[HSE06+SOC] monoclinic C5H6BiCl4N [#9], n-type conduction: absolute Seebeck coefficient S(T = 900 K) at doping level N = 1e+18 cm⁻³ = -713 μV/K, absolute Seebeck coefficient S(T = 900 K) at doping level N = 1e+19 cm⁻³ = -515 μV/K, absolute Seebeck coefficient S(T = 900 K) at doping level N = 1e+20 cm⁻³ = -316 μV/K, absolute Seebeck coefficient S(T = 900 K) at doping level N = 1e+21 cm⁻³ = -117 μV/K
[r²SCAN+SOC] monoclinic Sc4SeS5 [#12], free holes (remark: The undoped crystal's own electrons and holes change the coefficient by 10 μV/K or more up to 10¹⁹ per cm³ at 600 K and up to 10²⁰ at 900 K, and the second set's often at heavier doping and lower temperature too. Those values, of which some even have their sign reversed, hang on the gap, and on giving electrons and holes the same relaxation time. r2SCAN usually makes a gap too narrow. HSE06 gives these bands a gap of 0.95 eV): absolute Seebeck coefficient S(T = 900 K) at doping level N = 1e+18 cm⁻³ = -136 μV/K, absolute Seebeck coefficient S(T = 900 K) at doping level N = 1e+19 cm⁻³ = -48 μV/K, absolute Seebeck coefficient S(T = 900 K) at doping level N = 1e+20 cm⁻³ = 281 μV/K, absolute Seebeck coefficient S(T = 900 K) at doping level N = 1e+21 cm⁻³ = 154 μV/K
[HSE06+SOC] orthorhombic PNF2 [#36], n-type conduction: absolute Seebeck coefficient S(T = 900 K) at doping level N = 1e+18 cm⁻³ = -677 μV/K, absolute Seebeck coefficient S(T = 900 K) at doping level N = 1e+19 cm⁻³ = -480 μV/K, absolute Seebeck coefficient S(T = 900 K) at doping level N = 1e+20 cm⁻³ = -300 μV/K, absolute Seebeck coefficient S(T = 900 K) at doping level N = 1e+21 cm⁻³ = -166 μV/K
[r²SCAN+SOC] cubic GaTaF6 [#225], n-type conduction (remark: The electrons are so heavy that they may hop rather than move in bands, which the calculation assumes): absolute Seebeck coefficient S(T = 900 K) at doping level N = 1e+18 cm⁻³ = -839 μV/K, absolute Seebeck coefficient S(T = 900 K) at doping level N = 1e+19 cm⁻³ = -641 μV/K, absolute Seebeck coefficient S(T = 900 K) at doping level N = 1e+20 cm⁻³ = -442 μV/K, absolute Seebeck coefficient S(T = 900 K) at doping level N = 1e+21 cm⁻³ = -240 μV/K
[r²SCAN+SOC] trigonal LaMgCuP2 [#156], free holes (remark: The undoped crystal's own electrons and holes change the coefficient by 10 μV/K or more up to 10¹⁸ per cm³ at 600 K and up to 10¹⁹ at 900 K, and the second set's often at heavier doping and lower temperature too. Those values hang on the gap, and on giving electrons and holes the same relaxation time. r2SCAN usually makes a gap too narrow. HSE06 gives these bands a gap of 1.03 eV): absolute Seebeck coefficient S(T = 900 K) at doping level N = 1e+18 cm⁻³ = 95 μV/K, absolute Seebeck coefficient S(T = 900 K) at doping level N = 1e+19 cm⁻³ = 406 μV/K, absolute Seebeck coefficient S(T = 900 K) at doping level N = 1e+20 cm⁻³ = 275 μV/K, absolute Seebeck coefficient S(T = 900 K) at doping level N = 1e+21 cm⁻³ = 125 μV/K
[r²SCAN+SOC] rhombohedral GaAlAsP [#160], n-type conduction: absolute Seebeck coefficient S(T = 900 K) at doping level N = 1e+18 cm⁻³ = -656 μV/K, absolute Seebeck coefficient S(T = 900 K) at doping level N = 1e+19 cm⁻³ = -458 μV/K, absolute Seebeck coefficient S(T = 900 K) at doping level N = 1e+20 cm⁻³ = -268 μV/K, absolute Seebeck coefficient S(T = 900 K) at doping level N = 1e+21 cm⁻³ = -120 μV/K
[r²SCAN+SOC] cubic Ca4Ta6O19 [#197], free holes: absolute Seebeck coefficient S(T = 900 K) at doping level N = 1e+18 cm⁻³ = 834 μV/K, absolute Seebeck coefficient S(T = 900 K) at doping level N = 1e+19 cm⁻³ = 636 μV/K, absolute Seebeck coefficient S(T = 900 K) at doping level N = 1e+20 cm⁻³ = 438 μV/K, absolute Seebeck coefficient S(T = 900 K) at doping level N = 1e+21 cm⁻³ = 242 μV/K
[HSE06+SOC] tetragonal In4GeSb2Te [#121], n-type conduction: absolute Seebeck coefficient S(T = 900 K) at doping level N = 1e+18 cm⁻³ = -142 μV/K, absolute Seebeck coefficient S(T = 900 K) at doping level N = 1e+19 cm⁻³ = -114 μV/K
[r²SCAN+SOC] hafnium indium carbide MAX phase [#194], n-type conduction (remark: The undoped crystal's own electrons and holes change the coefficient by 10 μV/K or more up to 10²¹ per cm³ at 300 K, up to 10²¹ at 600 K and up to 10²¹ at 900 K, and the second set's often at heavier doping and lower temperature too. Those values, of which some even have their sign reversed, hang on the overlap, and on giving electrons and holes the same relaxation time. r2SCAN can close a real gap): absolute Seebeck coefficient S(T = 900 K) at doping level N = 1e+18 cm⁻³ = 7 μV/K, absolute Seebeck coefficient S(T = 900 K) at doping level N = 1e+19 cm⁻³ = 7 μV/K, absolute Seebeck coefficient S(T = 900 K) at doping level N = 1e+20 cm⁻³ = 7 μV/K, absolute Seebeck coefficient S(T = 900 K) at doping level N = 1e+21 cm⁻³ = 7 μV/K
[HSE06+SOC] chalcopyrite BeSiAs2 [I-42d], holes: absolute Seebeck coefficient S(T = 900 K) at doping level N = 1e+18 cm⁻³ = 631 μV/K, absolute Seebeck coefficient S(T = 900 K) at doping level N = 1e+19 cm⁻³ = 434 μV/K, absolute Seebeck coefficient S(T = 900 K) at doping level N = 1e+20 cm⁻³ = 247 μV/K, absolute Seebeck coefficient S(T = 900 K) at doping level N = 1e+21 cm⁻³ = 103 μV/K
[HSE06+SOC] orthorhombic Sr3In4Pb [#63], n-type conduction: absolute Seebeck coefficient S(T = 900 K) at doping level N = 1e+18 cm⁻³ = 4 μV/K, absolute Seebeck coefficient S(T = 900 K) at doping level N = 1e+19 cm⁻³ = 4 μV/K, absolute Seebeck coefficient S(T = 900 K) at doping level N = 1e+20 cm⁻³ = 2 μV/K, absolute Seebeck coefficient S(T = 900 K) at doping level N = 1e+21 cm⁻³ = -18 μV/K
[HSE06+SOC] tetragonal BaBiSe2F [#129], n-type conduction: absolute Seebeck coefficient S(T = 900 K) at doping level N = 1e+18 cm⁻³ = -245 μV/K, absolute Seebeck coefficient S(T = 900 K) at doping level N = 1e+19 cm⁻³ = -303 μV/K, absolute Seebeck coefficient S(T = 900 K) at doping level N = 1e+20 cm⁻³ = -171 μV/K, absolute Seebeck coefficient S(T = 900 K) at doping level N = 1e+21 cm⁻³ = -65 μV/K
[r²SCAN+SOC] orthorhombic Ca2PO3N [#62], n-type conduction: absolute Seebeck coefficient S(T = 900 K) at doping level N = 1e+18 cm⁻³ = -634 μV/K, absolute Seebeck coefficient S(T = 900 K) at doping level N = 1e+19 cm⁻³ = -437 μV/K, absolute Seebeck coefficient S(T = 900 K) at doping level N = 1e+20 cm⁻³ = -256 μV/K, absolute Seebeck coefficient S(T = 900 K) at doping level N = 1e+21 cm⁻³ = -129 μV/K
[HSE06+SOC] trigonal BaGaSnH [#156], n-type conduction: absolute Seebeck coefficient S(T = 900 K) at doping level N = 1e+18 cm⁻³ = -499 μV/K, absolute Seebeck coefficient S(T = 900 K) at doping level N = 1e+19 cm⁻³ = -434 μV/K, absolute Seebeck coefficient S(T = 900 K) at doping level N = 1e+20 cm⁻³ = -249 μV/K, absolute Seebeck coefficient S(T = 900 K) at doping level N = 1e+21 cm⁻³ = -99 μV/K
[r²SCAN+SOC] Au2P3 [C2/m], electrons (remark: The undoped crystal's own electrons and holes change the coefficient by 10 μV/K or more up to 10¹⁹ per cm³ at 300 K, up to 10²⁰ at 600 K and up to 10²⁰ at 900 K, and the second set's often at heavier doping and lower temperature too. Those values, of which some even have their sign reversed, hang on the overlap, and on giving electrons and holes the same relaxation time. r2SCAN can close a real gap. HSE06 gives these bands no gap): absolute Seebeck coefficient S(T = 900 K) at doping level N = 1e+18 cm⁻³ = 9 μV/K, absolute Seebeck coefficient S(T = 900 K) at doping level N = 1e+19 cm⁻³ = 4 μV/K, absolute Seebeck coefficient S(T = 900 K) at doping level N = 1e+20 cm⁻³ = -44 μV/K, absolute Seebeck coefficient S(T = 900 K) at doping level N = 1e+21 cm⁻³ = -74 μV/K
[r²SCAN+SOC] tetragonal Cs2HgO2 [#139], free holes: absolute Seebeck coefficient S(T = 900 K) at doping level N = 1e+18 cm⁻³ = 829 μV/K, absolute Seebeck coefficient S(T = 900 K) at doping level N = 1e+19 cm⁻³ = 631 μV/K, absolute Seebeck coefficient S(T = 900 K) at doping level N = 1e+20 cm⁻³ = 432 μV/K, absolute Seebeck coefficient S(T = 900 K) at doping level N = 1e+21 cm⁻³ = 235 μV/K